Simulation summary

vdW-DF-cx predicts that tetradymite-type Sb2SeTe2 (R-3m) has a cell volume (hexagonal axes, Z = 3) of 451.1 Å³ and a volume per atom of 30.07 Å³. hybrid DFT (HSE06) predicts that Rb3AuI2 (I4/mmm) has a cell volume (Z = 2) of 598.9 Å³. r2SCAN+rVV10 predicts that scandium copper antimonide (ScCuSb2) (P4/nmm) has a cell volume (Z = 2) of 165.4 Å³. OFR2 gives chromium oxide (Cr2O) (Pbcn) a cell volume of 114.3 Å³, a number of formula units Z of 4 and a volume per atom of 9.522 Å³. DFT (r2SCAN) predicts that the Hf-Ir-Pd-In compound HfIrPdIn (F-43m) has a cell volume (Z = 4) of 276.3 Å³. DFT (r2SCAN) predicts that Th3P4-type As4U3 (I-43d) has a cell volume of 637.8 Å³, a number of formula units Z of 4 and a volume per atom of 22.78 Å³. r2SCAN+D3(BJ) gives niobium tungsten telluride (Nb2WTe6) (C2/m) a cell volume (18 atoms) of 478.4 Å³ and a volume per atom of 26.58 Å³. DFT (PBE) gives lithium niobium sulfide (LiNbS3) (C2/m) a cell volume of 402.9 Å³ and a number of formula units Z of 4. r2SCAN+D3(BJ) gives barium ruthenium arsenide (BaRuAs) (P4/nmm) a cell volume of 170.6 Å³ and a number of atoms in the cell of 6. r2SCAN+rVV10 predicts that BH4Li (I-4) has a cell volume of 98.40 Å³, a number of formula units Z of 2 and a volume per atom of 8.200 Å³. DFT (r2SCAN) gives CuCr2Se2SCl (P41) a cell volume of 541.0 Å³ and a number of atoms in the cell of 28. optB86b-vdW predicts that spinel CdCr2Se4 (Fd-3m) has a cell volume of 1253 Å³, a number of formula units Z of 8 and a volume per atom of 22.37 Å³. vdW-DF2 gives ordered Rb0.5K0.5ZnF3 (Fm-3m) a cell volume of 595.8 Å³ and a number of atoms in the cell of 40. DFT (PBEsol) gives Ba2NiCuAs2 (P-6m2) a cell volume (Z = 1) of 141.6 Å³. BEEF-vdW gives terbium scandium oxide (TbScO3) (Pnma) a cell volume of 253.6 Å³ and a number of atoms in the cell of 20. DFT (PBEsol) gives monoclinic Cu2GeS3 (Cc) a cell volume of 434.3 Å³, a number of atoms in the cell of 24 and a volume per atom of 18.10 Å³. DFT (PBE) predicts that MnIn4 (Im-3m) has a cell volume of 241.7 Å³ and a number of formula units Z of 2. SevenNet-0 (machine-learned potential) predicts that lanthanum bismuth aluminum oxide (La2BiAl3O9) (Cmmm) has a cell volume (30 atoms) of 329.2 Å³ and a volume per atom of 10.97 Å³. DFT (r2SCAN) predicts that La2GaN (Cmcm) has a cell volume of 364.6 Å³ and a number of formula units Z of 4. optB88-vdW gives palladium platinum mercury telluride (PdPtHgTe3) (C2/m) a cell volume of 614.2 Å³ and a number of atoms in the cell of 24. DFT (PBEsol) gives vanadium ruthenium silicide (VRu2Si) (P4/mmm) a cell volume of 50.53 Å³ and a number of atoms in the cell of 4. r2SCAN+rVV10 predicts that Zr2PON (Pmmn) has a cell volume of 288.2 Å³ and a number of atoms in the cell of 20. DFT (LDA) predicts that the Cd-Al compound CdAl (Pm-3m) has a cell volume (Z = 1) of 38.76 Å³. PET-OMat-S (machine-learned potential) gives rubidium niobium oxide (RbNbO3) (P4mm) a cell volume of 86.26 Å³ and a number of formula units Z of 1.